With a constant relaxation time in r²SCAN with spin-orbit coupling, we obtain for alpha-gallium germanium telluride (temperature: 600) an intrinsic (undoped) thermoelectric power at 600 K of -93 μV K⁻¹.
With a constant relaxation time in r²SCAN with spin-orbit coupling, we obtain for mercury(I) oxide in P-1 (temperature: 600) an intrinsic (undoped) thermoelectric power at 600 K of -30 μV K⁻¹.
With a constant relaxation time in r²SCAN with spin-orbit coupling, we obtain for AlSnTe in R-3m (temperature: 600) an intrinsic (undoped) thermoelectric power at 600 K of -63 μV K⁻¹.